Calculated properties

- PtRhCu6 (space group P-6m2): MACE-MPA-0 (machine-learned potential) unit cell volume (Z = 1) 102.4 Å³
- cesium titanium sulfide (Cs2TiS3) (space group Cmcm, no. 63): PBE cell volume (Z = 4) 770.6 Å³
- BeSiSb2 (space group I-42d, no. 122): PBEsol volume of the conventional unit cell (Z = 4) 388.4 Å³
- TiAl (space group P-6m2): LDA cell volume V 31.50 Å³, number of atoms in the cell 2
- ordered Ta0.75Nb0.25Mo (space group Im-3m, no. 229): r2SCAN volume of the unit cell 266.1 Å³, number of atoms in the cell 16
- RhCoAl2 (space group C2/m): r2SCAN (remark: not the ground state; doubtful) unit-cell volume (8 atoms) 105.0 Å³
- barium indium tungsten oxide (Ba3In2WO9) (space group P-3m1, no. 164): HSE06 unit-cell volume 215.7 Å³, number of formula units Z 1, volume per atom 14.38 Å³
- C54-TiSi2: PBEsol volume of the unit cell 331.1 Å³, number of atoms in the cell 24
- BaBPF10 (space group P-62m, no. 189): PBEsol cell volume (39 atoms) 597.5 Å³, volume per atom 15.32 Å³
- layered hexagonal AlN (space group P63/mmc): PBE unit cell volume 39.78 Å³, number of atoms in the cell 4
- lithium barium chloride (LiBaCl3) (space group P4/mbm, no. 127): HSE06 conventional cell volume (Z = 2) 239.1 Å³, volume per atom 23.91 Å³
- MgYNiCu (space group F-43m): r2SCAN cell volume V 278.1 Å³, number of atoms in the cell 16
- ScInSe2 (space group R3m): SevenNet-0 (machine-learned potential) unit cell volume (hexagonal axes) 315.5 Å³, number of atoms in the cell 12
- Sn2CGe (space group P3m1, no. 156): SevenNet-l3i5 (machine-learned potential) unit cell volume 362.2 Å³, number of atoms in the cell 16
- Co2GaS3Cl (space group Cm, no. 8): r2SCAN conventional cell volume 291.8 Å³, number of formula units Z 2
- rutile TiO2 (space group P42/mnm): PET-OMAD-S (machine-learned potential) cell volume (6 atoms) 61.90 Å³
- lanthanum copper manganese sulfide (La4Cu6MnS10) (space group P-1, no. 2): PBE unit-cell volume (21 atoms) 409.7 Å³, volume per atom 19.51 Å³
- lead tin selenide (PbSn4Se5) (space group C2/m, no. 12): LDA volume of the unit cell (Z = 2) 518.5 Å³, volume per atom 25.93 Å³
- MnSbO3 (space group Pnma): r2SCAN+U unit-cell volume (40 atoms) 602.4 Å³
- Zr2TiSi2 (space group P4/mbm): r2SCAN cell volume V 176.9 Å³, number of formula units Z 2, volume per atom 17.69 Å³
- rubidium cobalt hydride (Rb2CoH5) (space group P4/mmm, no. 123): r2SCAN unit cell volume (8 atoms) 129.0 Å³
- nickel manganese sulfide (NiMnS2) (space group P3m1, no. 156): r2SCAN conventional cell volume (4 atoms) 66.16 Å³, volume per atom 16.54 Å³
- B4N3P (space group P-6m2, no. 187): GFN1-xTB (tight binding) (remark: doubtful: it relaxed to a cell whose proportions differ from the given one's by over 8%) volume of the unit cell (Z = 1) 83.78 Å³
- Ag3PSe4 (space group Pmn21): PBEsol conventional cell volume 372.8 Å³, number of formula units Z 2